Crystal & Symmetry & Theory & Result \\
\hline
ordered K$_{1.5}$Li$_{0.5}$BeH$_{4}$ & P-3m1 & r2SCAN & in-plane electron effective mass m*$_{ab}$ 0.74 m_e; electron effective mass along c 0.50 m_e \\
C$_{12}$H$_{14}$O$_{4}$S & P2$_{1}$ & r²SCAN+rVV10 & m$_{e}$* (3° from [100]) 1.9 m_e; electron effective mass m$_{e}$* along the b direction 3.0 m_e; electron m* at 3° relative to the a–b plane normal 6.1 m_e \\
C$_{8}$H$_{9}$NO$_{6}$ & P-1 & r²SCAN+rVV10 & m$_{e}$* (7° from [100]) 1.3 m_e; effective electron mass at 18° to the b* axis 8.0 m_e; electron m* at 5° relative to the a–b plane normal 37 m_e \\
Ca$_{3}$(AsO$_{4}$)$_{2}$ (calcium arsenate) & R-3m & r2SCAN & in-plane electron effective mass m*$_{ab}$ 0.44 m_e; electron effective mass along c 0.51 m_e \\
BiYCa$_{2}$O$_{6}$ & R-3 & r2SCAN & in-plane electron effective mass m*$_{ab}$ 0.73 m_e; electron effective mass along c 0.55 m_e \\
TaCoBa$_{2}$O$_{6}$ & Immm & r²SCAN+U & electron effective mass m$_{e}$* along the b direction 1.5 m_e; a-axis electron effective mass 6.1 m_e; electron effective mass along c 18 m_e \\
NaLiU2S5 & I4/m & r2SCAN & in-plane electron effective mass m*$_{ab}$ 7.2 m_e \\
phenakite-type lithium selenate & - & r2SCAN & in-plane electron effective mass m*$_{ab}$ 0.76 m_e; electron effective mass along c 0.75 m_e \\
Fe2PdI8 & C2/m & r²SCAN+U+rVV10 & electron m* at 40° relative to the a–b plane normal 4.1 m_e; electron effective mass m$_{e}$* along the b direction 9.7 m_e \\
La2ThSe5 & Pnma & r²SCAN+rVV10 & electron effective mass m$_{e}$* along the b direction 0.63 m_e; a-axis electron effective mass 0.77 m_e; electron effective mass along c 1.1 m_e \\
ZnV2O4 & I41/a & r²SCAN+U & in-plane electron effective mass m*$_{ab}$ 13 m_e; electron effective mass along c 12 m_e \\
Tl5Nb2S4Cl9 & Immm & r²SCAN+rVV10 & a-axis electron effective mass 1.1 m_e; electron effective mass m$_{e}$* along the b direction 1.8 m_e \\
TlPuBr4 & C2/m & r²SCAN+rVV10 & electron effective mass m$_{e}$* along the b direction 2.5 m_e \\
MgFeF4 & C2/c & r²SCAN+U & electron effective mass along an axis tilted 17 degrees from [101] 1.5 m_e; electron effective mass m$_{e}$* along the b direction 1.8 m_e; electron effective mass along an axis tilted 7 degrees from [10−1] 1.9 m_e \\
C$_{14}$H$_{17}$N$_{3}$S & P-1 & r²SCAN+rVV10 & conduction-band effective mass 25° off the bc-plane normal 2.0 m_e; electron effective mass along an axis tilted 5 degrees from [111] 9.8 m_e; electron effective mass along an axis tilted 22 degrees from [01−1] 46 m_e \\
TiZr$_{2}$Pb$_{3}$O$_{9}$ & P3m1 & r2SCAN & in-plane electron effective mass m*$_{ab}$ 2.0 m_e; electron effective mass along c 2.3 m_e \\